{"formula": "LiCa2C3H", "sg": "P4/mbm", "case": "hole transport", "xc": "r2SCAN + SOC", "peak relaxation-time-normalized power factor at 300 K with S at least 100 μV K⁻¹ in absolute value [×10¹⁰ W/(m K² s)]": 3.5, "peak relaxation-time-normalized power factor at 600 K with S at least 100 μV K⁻¹ in absolute value [×10¹⁰ W/(m K² s)]": 9.9}
{"formula": "Zn2TeSe", "sg": "Cm", "case": "conduction-band electrons", "xc": "HSE06 + SOC", "peak relaxation-time-normalized power factor at 600 K with S at least 100 μV K⁻¹ in absolute value [×10¹⁰ W/(m K² s)]": 3.9, "peak relaxation-time-normalized power factor at 900 K with S at least 100 μV K⁻¹ in absolute value [×10¹⁰ W/(m K² s)]": 7.6}
{"formula": "luzonite-type In3GaAs4", "sg": "P-43m", "case": "electrons", "xc": "r2SCAN + SOC", "remark": "The undoped crystal's own electrons and holes change the coefficient by 10 μV/K or more up to 10¹⁸ per cm³ at 600 K and up to 10¹⁸ at 900 K, and the second set's often at heavier doping and lower temperature too. Those values hang on the gap, and on giving electrons and holes the same relaxation time. r2SCAN usually makes a gap too narrow. HSE06 gives these bands a gap of 0.48 eV", "peak relaxation-time-normalized power factor at 600 K with S at least 100 μV K⁻¹ in absolute value [×10¹⁰ W/(m K² s)]": 1.5, "peak relaxation-time-normalized power factor at 900 K with S at least 100 μV K⁻¹ in absolute value [×10¹⁰ W/(m K² s)]": 3.4}
{"formula": "hexagonal holmium trihydroxide", "case": "hole transport", "xc": "HSE06 hybrid DFT", "maximum PF/τ at 300 K [×10¹⁰ W/(m K² s)]": 4.9, "maximum PF/τ at 600 K [×10¹⁰ W/(m K² s)]": 18, "maximum PF/τ at 900 K [×10¹⁰ W/(m K² s)]": 30}
{"formula": "ScAuGe", "sg": "P63mc", "case": "conduction-band electrons", "xc": "r2SCAN + SOC", "remark": "The undoped crystal's own electrons and holes change the coefficient by 10 μV/K or more up to 10²¹ per cm³ at 300 K, up to 10²¹ at 600 K and up to 10²¹ at 900 K, and the second set's often at heavier doping and lower temperature too. Those values, of which some even have their sign reversed, hang on the overlap, and on giving electrons and holes the same relaxation time. r2SCAN can close a real gap. HSE06 gives these bands no gap", "maximum PF/τ at 300 K [×10¹⁰ W/(m K² s)]": 7.6, "maximum PF/τ at 600 K [×10¹⁰ W/(m K² s)]": 7.9, "maximum PF/τ at 900 K [×10¹⁰ W/(m K² s)]": 4.5}
{"formula": "Na2PtF6", "sg": "P321", "case": "electrons", "xc": "r2SCAN + SOC", "remark": "The electrons are so heavy that they may hop rather than move in bands, which the calculation assumes", "maximum PF/τ at 300 K [×10¹⁰ W/(m K² s)]": 3.0, "maximum PF/τ at 600 K [×10¹⁰ W/(m K² s)]": 2.1, "maximum PF/τ at 900 K [×10¹⁰ W/(m K² s)]": 1.5}
{"formula": "SrAs3", "sg": "C2/m", "case": "holes", "xc": "r2SCAN + SOC", "remark": "The undoped crystal's own electrons and holes change the coefficient by 10 μV/K or more up to 10²⁰ per cm³ at 300 K, up to 10²⁰ at 600 K and up to 10²⁰ at 900 K, and the second set's often at heavier doping and lower temperature too. Those values, of which some even have their sign reversed, hang on the overlap, and on giving electrons and holes the same relaxation time. r2SCAN can close a real gap", "maximum PF/τ at 300 K [×10¹⁰ W/(m K² s)]": 2.4, "maximum PF/τ at 600 K [×10¹⁰ W/(m K² s)]": 6.7, "maximum PF/τ at 900 K [×10¹⁰ W/(m K² s)]": 9.7}
{"formula": "Mg3Al14O24", "sg": "Cm", "case": "hole transport", "xc": "r2SCAN + SOC", "remark": "The holes are so heavy that they may hop rather than move in bands, which the calculation assumes", "maximum PF/τ at 300 K [×10¹⁰ W/(m K² s)]": 3.7, "maximum PF/τ at 600 K [×10¹⁰ W/(m K² s)]": 3.2, "maximum PF/τ at 900 K [×10¹⁰ W/(m K² s)]": 2.8}
{"formula": "Al5O6(BO3)", "sg": "Cmc21", "case": "conduction-band electrons", "xc": "r2SCAN + SOC", "maximum PF/τ at 300 K [×10¹⁰ W/(m K² s)]": 2.9, "maximum PF/τ at 600 K [×10¹⁰ W/(m K² s)]": 8.1, "maximum PF/τ at 900 K [×10¹⁰ W/(m K² s)]": 15}
{"formula": "Sr2Zn2O2TeS", "sg": "P3m1", "case": "hole transport", "xc": "r2SCAN + SOC", "remark": "The undoped crystal's own electrons and holes change the coefficient by 10 μV/K or more up to 10¹⁸ per cm³ at 900 K, and the second set's often at heavier doping and lower temperature too. Those values hang on the gap, and on giving electrons and holes the same relaxation time. r2SCAN usually makes a gap too narrow. HSE06 gives these bands a gap of 1.30 eV", "maximum PF/τ at 300 K [×10¹⁰ W/(m K² s)]": 4.4, "maximum PF/τ at 600 K [×10¹⁰ W/(m K² s)]": 7.5, "maximum PF/τ at 900 K [×10¹⁰ W/(m K² s)]": 10}
{"formula": "ZnSnSbP", "sg": "Cc", "case": "conduction-band electrons", "xc": "r2SCAN + SOC", "remark": "The undoped crystal's own electrons and holes change the coefficient by 10 μV/K or more up to 10¹⁸ per cm³ at 900 K, and the second set's often at heavier doping and lower temperature too. Those values hang on the gap, and on giving electrons and holes the same relaxation time. r2SCAN usually makes a gap too narrow. HSE06 gives these bands a gap of 0.91 eV", "peak relaxation-time-normalized power factor at 300 K with S at least 100 μV K⁻¹ in absolute value [×10¹⁰ W/(m K² s)]": 7.1, "peak relaxation-time-normalized power factor at 600 K with S at least 100 μV K⁻¹ in absolute value [×10¹⁰ W/(m K² s)]": 50}
{"formula": "tungsten dinitride (WN2)", "sg": "Fd-3m", "case": "hole transport", "xc": "r2SCAN + SOC", "remark": "The undoped crystal's own electrons and holes change the coefficient by 10 μV/K or more up to 10¹⁸ per cm³ at 900 K, and the second set's often at heavier doping and lower temperature too. Those values hang on the gap, and on giving electrons and holes the same relaxation time. r2SCAN usually makes a gap too narrow. HSE06 gives these bands a gap of 1.36 eV", "maximum PF/τ at 300 K [×10¹⁰ W/(m K² s)]": 39, "maximum PF/τ at 600 K [×10¹⁰ W/(m K² s)]": 64, "maximum PF/τ at 900 K [×10¹⁰ W/(m K² s)]": 80}